Compound, Space group, Functional, Remark, Log moment slope with log volume, Hydrostatic bulk modulus [GPa]
tetragonal Ba-Sr-Ga compound BaSrGa, #107, r2SCAN+rVV10, -, 1.97, 17.9
tetragonal Hf-V-Pd compound Hf2VPd9, #123, r²SCAN, -, 0.99, 188
monoclinic manganese zirconium nitride (MnZr5N6), #12, r²SCAN, -, 0.24, 245
hexagonal samarium cobalt boride (Sm2Co7B3), #191, r²SCAN, 4f moments left out, 1.28, 183